| crystal | symmetry | method | result |
|---|---|---|---|
| Cr2FeIr9 | P4/mmm | r2SCAN | cell volume V 165.2 Å³; number of atoms in the cell 12 |
| As4S3Te3 | C2/m | PBE+D3(BJ) | cell volume V 480.9 Å³; number of formula units Z 2 |
| HINa2 | P4/mmm | PET-MAD-S 1.6+D3(BJ) (machine-learned potential) | cell volume V 106.5 Å³; number of atoms in the cell 4 |
| In3O6Sc | Cm | SevenNet-l3i5 (machine-learned potential) | cell volume V (20 atoms) 268.6 Å³ |